Calculated properties

Task: estimate the DFT (PBEsol) result for LiGaSnSe4 in C2.
Answer: unit cell volume (14 atoms) 362.2 Å³

Task: estimate the r2SCAN+D3(BJ) result for nitronium nitrate (nitric anhydride).
Answer: unit cell volume (Z = 2) 158.5 Å³

Task: estimate the r2SCAN+rVV10 result for W2TiO6 (tungsten titanium oxide) in P-6m2.
Answer: unit cell volume 104.2 Å³ and number of atoms in the cell 9

Q: What does Vashishta (force field) give for WZ indium(III) phosphide?
A: The unit cell volume (4 atoms) is 103.4 Å³.

Task: estimate the r2SCAN meta-GGA result for Cu4SnP10 (copper tin phosphide) in R3m.
Answer: unit cell volume (hexagonal axes, 45 atoms) 814.5 Å³

Task: estimate the r2SCAN meta-GGA result for ZrIn6 in Fm-3m.
Answer: unit cell volume (Z = 4) 706.3 Å³ and volume per atom 25.23 Å³

Q: What does PET-OMAD-S (machine-learned potential) give for intermetallic Au3Cu3Bi2 in Amm2?
A: The unit cell volume is 291.1 Å³, the number of formula units Z is 2 and the volume per atom is 18.19 Å³.

Q: What does SevenNet-0 (machine-learned potential) give for CaFeO2Cl in C2/m (remark: not the ground state)?
A: The unit cell volume (20 atoms) is 339.3 Å³.

Task: estimate the r2SCAN+rVV10 result for intermetallic BaMgNi in P21/m.
Answer: unit cell volume (6 atoms) 178.3 Å³

Q: What does r2SCAN+D4 give for (CNCl)(CCl4) in P21/m?
A: The unit cell volume (16 atoms) is 404.6 Å³ and the volume per atom is 25.29 Å³.

Task: estimate the r2SCAN meta-GGA result for intermetallic CrMnPt6 in P-6m2.
Answer: unit cell volume (8 atoms) 119.9 Å³

Q: What does r2SCAN+rVV10 give for SrSn2Cl6 (strontium tin chloride) in Pnma?
A: The unit cell volume is 917.6 Å³ and the number of atoms in the cell is 36.

Q: What does PET-MAD-S 1.6 (machine-learned potential) give for CdPbSeTe in P4/nmm?
A: The unit cell volume is 237.7 Å³ and the number of atoms in the cell is 8.

Q: What does DFT (PBEsol) give for intermetallic HfNiCuIn in F-43m?
A: The unit cell volume is 244.3 Å³, the number of formula units Z is 4 and the volume per atom is 15.27 Å³.

Task: estimate the r2SCAN meta-GGA result for Y2IrAl in P21/m.
Answer: unit cell volume (8 atoms) 187.8 Å³

Task: estimate the N12 result for ScZrP2 (scandium zirconium phosphide) in R-3m.
Answer: unit cell volume (hexagonal axes, 12 atoms) 207.2 Å³

Task: estimate the MACE-MPA-0 (machine-learned potential) result for BaCu2O2 (barium copper oxide) in I41/amd.
Answer: unit cell volume (20 atoms) 337.6 Å³

Q: What does r2SCAN+U give for ferrous oxide (FeO) in C2/m?
A: The unit cell volume (Z = 14) is 514.9 Å³.

Task: estimate the PET-MAD-S 1.6 (machine-learned potential) result for Ga5Al3As8 in R3m.
Answer: unit cell volume (hexagonal axes) 1097 Å³ and number of atoms in the cell 48

Q: What does r2SCAN meta-GGA give for In6CPN in P-1?
A: The unit cell volume is 352.3 Å³ and the number of formula units Z is 2.

Task: estimate the rVV10 result for half-Heusler HfCoSb in F-43m.
Answer: unit cell volume 228.1 Å³ and number of atoms in the cell 12

Q: What does DFT (PBEsol) give for HgMg3S3Se in R3m?
A: The unit cell volume (hexagonal axes) is 578.3 Å³, the number of atoms in the cell is 24 and the volume per atom is 24.10 Å³.

Task: estimate the DFT (PBEsol) result for Cd2SSe in P3m1.
Answer: unit cell volume 105.5 Å³ and number of formula units Z 1

Q: What does DFT (PBEsol) give for ordered Sn0.5Ge0.25Si0.25 in P3m1?
A: The unit cell volume (4 atoms) is 110.1 Å³ and the volume per atom is 27.54 Å³.